Compound, Symmetry, Functional, Result
TiHfPb2O6, Imm2, PBEsol+U, volume of the conventional unit cell 263.3 Å³; number of formula units Z 2
MoNaK2F6, Fm-3m, DFT (r2SCAN), volume of the conventional unit cell (40 atoms) 610.4 Å³
KMg(CO3)(HCO3), P1, PBE0, volume of the conventional unit cell (Z = 1) 144.7 Å³
Ni3PdSi4, P21/m, DFT (r2SCAN), volume of the conventional unit cell 202.4 Å³; number of atoms in the cell 16
AuYSrSe3, Cmcm, hybrid DFT (HSE06), volume of the conventional unit cell (Z = 4) 611.5 Å³
Ga6CoLa, P4/mmm, DFT (r2SCAN), volume of the conventional unit cell 143.2 Å³; number of formula units Z 1
RbCsH4P2, Pm, DFT (r2SCAN), volume of the conventional unit cell 199.5 Å³; number of atoms in the cell 8
PdPt2, I4/mmm, SevenNet-0 (machine-learned potential), volume of the conventional unit cell (6 atoms) 93.40 Å³
NbAg, Pmma, DFT-PBEsol, volume of the conventional unit cell 67.41 Å³; number of formula units Z 2
AuCuRb2I2Br4, Fmmm, PET-OMat-S (machine-learned potential), volume of the conventional unit cell (40 atoms) 1465 Å³
ilmenite-type CuVO3, R-3, DFT (r2SCAN), volume of the conventional unit cell (hexagonal axes) 295.8 Å³; number of formula units Z 6; volume per atom 9.860 Å³
IrPt3Ge2Si2, Pm, PET-OMat-S (machine-learned potential), volume of the conventional unit cell 126.4 Å³; number of atoms in the cell 8
Tl9SbAs2S9, P3m1, MACE-MPA-0 (machine-learned potential), volume of the conventional unit cell 614.0 Å³; number of atoms in the cell 21; volume per atom 29.24 Å³
AlNaO2, Fd-3m, DFT (r2SCAN), volume of the conventional unit cell (Z = 8) 499.8 Å³; volume per atom 15.62 Å³
V2MoO7, P-1, r2SCAN+U+rVV10, volume of the conventional unit cell 209.0 Å³; number of formula units Z 2
RbClO3, R3m, DFT (LDA), "volume of the conventional unit cell (hexagonal axes, Z = 3) 232.5 Å³; volume per atom 15.50 Å³"